Task: estimate the r2SCAN+rVV10 result for Ba2BiSbZn in Cmc21, No. 36.
Answer: Zn–Bi nearest-neighbor distance 2.87 Å, Zn–Sb nearest-neighbor distance 2.93 Å and Ba–Bi nearest-neighbor distance 3.40 Å

Q: What does r2SCAN+rVV10 give for Ba2Sn2Bi in Cmmm?
A: The shortest Sn–Sn distance is 2.87 Å, the Sn–Bi nearest-neighbor distance is 3.17 Å and the Ba–Sn nearest-neighbor distance is 3.60 Å.

Q: What does r²SCAN give for AuCa4Zn2 in I4/mmm, No. 139?
A: The Ca–Au nearest-neighbor distance is 3.15 Å and the Ca–Zn nearest-neighbor distance is 3.15 Å.

Q: What does r²SCAN give for AuRhTi4 in P4/mmm, No. 123?
A: The Ti–Rh nearest-neighbor distance is 2.68 Å, the shortest Ti–Ti distance is 2.79 Å and the Ti–Au nearest-neighbor distance is 2.84 Å.

Q: What does r²SCAN give for TlCuSc2S4 in Cmcm?
A: The Cu–S nearest-neighbor distance is 2.27 Å, the Sc–S nearest-neighbor distance is 2.56 Å and the Tl–S nearest-neighbor distance is 3.03 Å.

Q: What does r²SCAN give for CCoCrSi2Y2 in Cm, No. 8?
A: The Cr–C nearest-neighbor distance is 1.81 Å, the Co–C nearest-neighbor distance is 1.84 Å, the Co–Si nearest-neighbor distance is 2.30 Å and the Y–C nearest-neighbor distance is 2.57 Å.

Q: What does r2SCAN+U give for CrO6Sr2U in P21/c, No. 14?
A: The Cr–O nearest-neighbor distance is 2.00 Å, the U–O nearest-neighbor distance is 2.14 Å and the Sr–O nearest-neighbor distance is 2.55 Å.

Q: What does r²SCAN give for AcMgZn2In in I-4m2?
A: The shortest Zn–Zn distance is 2.51 Å, the Mg–Zn nearest-neighbor distance is 2.80 Å, the Zn–In nearest-neighbor distance is 2.80 Å and the Ac–Zn nearest-neighbor distance is 3.43 Å.

Task: estimate the r²SCAN result for Hf2InIr in P4/mmm, No. 123.
Answer: Hf–Ir nearest-neighbor distance 2.82 Å and shortest In–In distance 3.05 Å

Q: What does r²SCAN give for Ba2BiO6Pd in C2/m, No. 12?
A: The Pd–O nearest-neighbor distance is 1.96 Å, the Bi–O nearest-neighbor distance is 2.05 Å and the Ba–O nearest-neighbor distance is 2.63 Å.

Task: estimate the r2SCAN+rVV10 result for Cl6CsNbRb in P-31c, No. 163.
Answer: Nb–Cl nearest-neighbor distance 2.43 Å, Rb–Cl nearest-neighbor distance 3.31 Å and Cs–Cl nearest-neighbor distance 3.39 Å

Q: What does r²SCAN give for BaIn2Sn2 in I4/mmm?
A: The shortest In–In distance is 2.82 Å, the In–Sn nearest-neighbor distance is 2.99 Å and the Ba–Sn nearest-neighbor distance is 3.85 Å.

Q: What does r²SCAN give for Pd3PtSc4 in R-3m, No. 166?
A: The Sc–Pt nearest-neighbor distance is 2.83 Å and the Sc–Pd nearest-neighbor distance is 2.84 Å.

Task: estimate the r²SCAN result for rock-salt SSn in Fm-3m, No. 225.
Answer: Sn–S nearest-neighbor distance 2.91 Å

Q: What does r²SCAN give for LiSmGe in P-62m?
A: The Li–Ge nearest-neighbor distance is 2.73 Å and the Sm–Ge nearest-neighbor distance is 3.03 Å.

Q: What does r²SCAN give for GaRh2Sc3 in P4/mmm, No. 123?
A: The Sc–Rh nearest-neighbor distance is 2.77 Å and the Sc–Ga nearest-neighbor distance is 2.88 Å.

Task: estimate the r²SCAN result for AlCaNaO7Si2 in Cmm2, No. 35.
Answer: Si–O nearest-neighbor distance 1.58 Å, Al–O nearest-neighbor distance 1.75 Å, Ca–O nearest-neighbor distance 2.34 Å and Na–O nearest-neighbor distance 2.48 Å

Task: estimate the r2SCAN+rVV10 result for BFeY2 in R3m, No. 160.
Answer: Fe–B nearest-neighbor distance 2.11 Å, Y–B nearest-neighbor distance 2.79 Å and Y–Fe nearest-neighbor distance 2.79 Å

Task: estimate the r²SCAN result for Au2Cu2Pd3 in C2/m, No. 12.
Answer: shortest Cu–Cu distance 2.65 Å, Cu–Au nearest-neighbor distance 2.66 Å and Pd–Cu nearest-neighbor distance 2.66 Å

Task: estimate the r2SCAN+rVV10 result for AgCl6Li2Pb in C2/c, No. 15.
Answer: Li–Cl nearest-neighbor distance 2.31 Å, Ag–Cl nearest-neighbor distance 2.43 Å and Pb–Cl nearest-neighbor distance 2.97 Å

Q: What does r2SCAN+U give for Cu3Fe4LaO12 in Im-3, No. 204?
A: The Cu–O nearest-neighbor distance is 1.86 Å, the Fe–O nearest-neighbor distance is 2.01 Å and the La–O nearest-neighbor distance is 2.64 Å.

Q: What does r²SCAN give for CsRbZnSn in P21/m?
A: The Zn–Sn nearest-neighbor distance is 2.58 Å, the Rb–Sn nearest-neighbor distance is 3.84 Å and the Cs–Zn nearest-neighbor distance is 3.87 Å.

Task: estimate the r²SCAN result for BiIn2Ni8 in P4/mmm, No. 123.
Answer: Ni–In nearest-neighbor distance 2.59 Å, shortest Ni–Ni distance 2.60 Å and Ni–Bi nearest-neighbor distance 2.63 Å

Task: estimate the r2SCAN+rVV10 result for BrPuSe in Pmmn, No. 59.
Answer: Pu–Br nearest-neighbor distance 2.89 Å and Pu–Se nearest-neighbor distance 2.91 Å

Q: What does r²SCAN give for Al3FeSi2Ti3 in P-62m, No. 189?
A: The Fe–Al nearest-neighbor distance is 2.43 Å, the Al–Si nearest-neighbor distance is 2.47 Å and the Ti–Fe nearest-neighbor distance is 2.53 Å.

Task: estimate the r2SCAN+U result for Ba3Cr2O6 in R-3c, No. 167.
Answer: Cr–O nearest-neighbor distance 2.01 Å and Ba–O nearest-neighbor distance 2.65 Å

Q: What does r²SCAN give for Ag2CuY in Cmcm, No. 63?
A: The Cu–Ag nearest-neighbor distance is 2.65 Å and the Y–Cu nearest-neighbor distance is 2.84 Å.

Task: estimate the r²SCAN result for BaCa(BO3)F in Cm.
Answer: B–O nearest-neighbor distance 1.38 Å, Ca–F nearest-neighbor distance 2.20 Å, Ba–O nearest-neighbor distance 2.68 Å and Ba–F nearest-neighbor distance 2.72 Å

Task: estimate the r2SCAN+rVV10 result for BeIn2Cl4 in I-42m.
Answer: Be–Cl nearest-neighbor distance 2.03 Å and shortest In–In distance 2.79 Å

Q: What does r²SCAN give for Fe3Ga4Sc2 in Fmmm, No. 69?
A: The shortest Fe–Fe distance is 2.52 Å, the Fe–Ga nearest-neighbor distance is 2.54 Å and the Sc–Ga nearest-neighbor distance is 2.93 Å.

Task: estimate the r²SCAN result for Cl5LiYb2 in C2/c, No. 15.
Answer: Li–Cl nearest-neighbor distance 2.48 Å and Yb–Cl nearest-neighbor distance 2.74 Å

Task: estimate the r²SCAN result for AuLaPdSn in P-6m2, No. 187.
Answer: Pd–Sn nearest-neighbor distance 2.76 Å, La–Pd nearest-neighbor distance 2.96 Å, Au–Sn nearest-neighbor distance 2.98 Å and La–Au nearest-neighbor distance 3.12 Å